DFT results

Within r2SCAN, monoclinic Ag2Au3Ga (space group C2/c, no. 15) is found to have a total spin moment per formula unit of 0.00 μB.
Mn6SbCoO12 (space group P1) was studied in r2SCAN (remark: another spin order may be lower), where its magnetic moment equals 26.0 μB/formula unit.
NaLiCo2Cl6 (space group C2/c) was studied in r2SCAN+U+rVV10, where its total magnetic moment equals 0.00 μB/formula unit.
Within r2SCAN, tetragonal ZnBe(SeCN)4 (space group I-4, no. 82) is found to have a net magnetic moment per formula unit of 0.00 μB.
Within r2SCAN, trigonal TmAl2Ge2 (space group P-3m1, no. 164) (remark: 4f moments left out) is found to have a total spin moment of 0.00 μB/formula unit.
Within TM, monoclinic VTiNbS6 (space group Cm, no. 8) (remark: another spin order may be lower) is found to have a net moment of 1.96 μB per formula unit.
trigonal Sr3HfGe2O9 (space group P-3m1, no. 164) was studied in r2SCAN, where its magnetic moment equals 0.00 μB per formula unit.
Within r2SCAN, rhombohedral Ba4SrO4 (space group R-3m, no. 166) is found to have a total magnetic moment of 0.00 μB/formula unit.